MgSnO3 in R32 / rigid-ion Morse (force field) / volume of the unit cell (hexagonal axes): 340.7 Å³ / number of atoms in the cell: 30
Ti3CO2 in Fddd / r²SCAN / unit cell volume: 953.3 Å³ / number of atoms in the cell: 96